DFT results

HfTaPt$_4$ (No. 65) by MACE-MPA-0 (machine-learned potential) → unit cell volume 202.9 Å³, number of formula units Z 2, volume per atom 16.90 Å³
TiNiGe2 (Pmn21) by PBE → unit cell volume 120.2 Å³, number of formula units Z 2, volume per atom 15.03 Å³
CsRbSnI6 (F-43m) by PBEsol → unit cell volume 1525 Å³, number of atoms in the cell 36
NaNbWO$_6$ (No. 113) by HSE06 → unit cell volume 223.8 Å³, number of atoms in the cell 18, volume per atom 12.44 Å³